First-principles data

## LaSc3N2O3 (space group Cm)
r²SCAN results
unit cell volume (Z = 2): 254.7 Å³

## SrNi2Al9 (space group P6/mmm, no. 191)
r²SCAN+rVV10 results
unit cell volume: 209.0 Å³
number of atoms in the cell: 12

## natrochalcite-type NaCo2Mo2O10H3
r²SCAN+U results
unit cell volume (36 atoms): 405.0 Å³

## Cs3ClBr2 (space group P-3m1, no. 164)
PET-MAD-S 1.6+D3(BJ) (machine-learned potential) results
unit cell volume (6 atoms): 272.8 Å³

## Nb11MoSb4 (space group P-4m2, no. 115)
r²SCAN results
conventional cell volume: 291.4 Å³
number of atoms in the cell: 16
volume per atom: 18.21 Å³

## w-aluminum nitride
r²SCAN results
unit cell volume: 41.60 Å³
number of formula units Z: 2

## Ba2PtNi3 (space group R-3m, no. 166)
PBEsol results
cell volume (hexagonal axes): 323.9 Å³
number of formula units Z: 3

## LaZrAs (space group P4/nmm, no. 129)
PET-MAD-S 1.6 (machine-learned potential) results
unit cell volume: 148.0 Å³
number of atoms in the cell: 6

## AlGeO3 (space group P-31m)
r²SCAN results
unit-cell volume: 116.5 Å³
number of atoms in the cell: 10

## Li2Se2 (space group P-1)
r²SCAN results
unit cell volume (4 atoms): 84.36 Å³
volume per atom: 21.09 Å³

## HfRhAu2 (space group P4/mmm)
BEEF-vdW results
unit-cell volume: 70.38 Å³
number of atoms in the cell: 4

## BiGaSO6 (space group P312, no. 149)
PBEsol results
cell volume (Z = 1): 101.4 Å³

## KEuPd5Zn5 (space group Cmm2, no. 35)
PBEsol results
unit cell volume: 423.5 Å³
number of atoms in the cell: 24

## Sr7ZnIr16O48 (space group P31m, no. 157)
r²SCAN results
volume of the unit cell: 1005 Å³
number of formula units Z: 1

## wurtzite aluminum phosphide
GFN1-xTB (tight binding) results
volume of the conventional unit cell (4 atoms): 86.02 Å³

## MgNiB (space group Pnma)
r²SCAN results
unit-cell volume (Z = 4): 132.7 Å³